Simulation summary

DFT (PBEsol) predicts that monoclinic Ga4P2SbAs in Cm has a unit cell volume (16 atoms) of 362.7 Å³ and a volume per atom of 22.67 Å³.

r2SCAN meta-GGA predicts that trigonal Al6N3PAs2 in P3m1 has a volume of the conventional unit cell (Z = 2) of 373.9 Å³ and a volume per atom of 15.58 Å³.

r2SCAN meta-GGA predicts that trigonal dititanium carbide in R-3m has a unit cell volume (hexagonal axes, 9 atoms) of 118.7 Å³.

r2SCAN meta-GGA gives hexagonal SrEuSe2 in P6_3mc a cell volume of 241.8 Å³ and a number of atoms in the cell of 8.

HSE06 hybrid DFT predicts that InGaB2N4 in I-42m has a cell volume of 145.8 Å³, a number of formula units Z of 2 and a volume per atom of 9.114 Å³.

MACE-MPA-0 (machine-learned potential) predicts that monoclinic Ge2BiSbTe5 in Cm has a unit cell volume (18 atoms) of 596.8 Å³.

DFT (PBEsol) predicts that hexagonal EuAg2Au3 in P6/mmm has a unit cell volume of 121.5 Å³ and a number of formula units Z of 1.

HSE06 hybrid DFT gives cubic Ba2ZnSeO6 in Fm-3m a cell volume V of 504.1 Å³ and a number of atoms in the cell of 40.

DFT (PBEsol) gives monoclinic Pt3Ge2Si2 in C2/m a unit cell volume of 229.6 Å³, a number of formula units Z of 2 and a volume per atom of 16.40 Å³.

r²SCAN+U+rVV10 predicts that monoclinic CoSbO2(PO4) in P2/c has a unit cell volume of 423.4 Å³ and a number of formula units Z of 4.

DFT (PBEsol) predicts that monoclinic CsPdTe in C2/m has a cell volume of 413.7 Å³ and a number of atoms in the cell of 12.

r2SCAN meta-GGA gives hexagonal CoMoN2 in P6_3/mmc a conventional cell volume (8 atoms) of 76.32 Å³.

SevenNet-0 (machine-learned potential) predicts that hexagonal Ru5Ir in P-6m2 has a conventional cell volume (6 atoms) of 84.81 Å³.

SevenNet-l3i5 (machine-learned potential) predicts that orthorhombic Zr2WVO8 in Cmmm has a volume of the unit cell (24 atoms) of 298.6 Å³.

SevenNet-l3i5 (machine-learned potential) gives cubic tungsten in Im-3m a volume of the unit cell (2 atoms) of 32.43 Å³ and a volume per atom of 16.22 Å³.

HSE06 hybrid DFT gives monoclinic potassium ozonide in P2_1 a cell volume of 127.7 Å³ and a number of atoms in the cell of 8.

rSCAN gives tetragonal In2B3N3P2 in I-4m2 a unit cell volume of 261.4 Å³ and a number of atoms in the cell of 20.

r²SCAN+D3(BJ) predicts that cubic Si3GeC4 in P-43m has a cell volume V of 85.39 Å³, a number of formula units Z of 1 and a volume per atom of 10.67 Å³.

r2SCAN meta-GGA predicts that HfCoZn in Cmcm has a cell volume (12 atoms) of 177.7 Å³.

MACE-MPA-0 (machine-learned potential) gives HgAs2O6 in P-31m a unit-cell volume (Z = 1) of 109.0 Å³.

DFT-LDA predicts that tetragonal Hf2AgIn in P4mm has a unit cell volume of 78.26 Å³, a number of formula units Z of 1 and a volume per atom of 19.57 Å³.

r²SCAN+U predicts that triclinic CuNi7Ta16O48 in P-1 has a cell volume of 816.5 Å³ and a number of formula units Z of 1.

r2SCAN meta-GGA gives tetragonal LaAg6Ga2 in P4/mmm a cell volume V of 174.9 Å³, a number of formula units Z of 1 and a volume per atom of 19.43 Å³.

DFT (PBE) predicts that orthorhombic Al3B5C in Amm2 has a cell volume of 156.4 Å³, a number of formula units Z of 2 and a volume per atom of 8.691 Å³.